{"compound": "LaMg5Zn2", "space_group": "Immm, orthorhombic", "method": "r2SCAN", "volume of the unit cell [Å³]": 365.1, "number of formula units Z": 2, "volume per atom [Å³]": 22.82}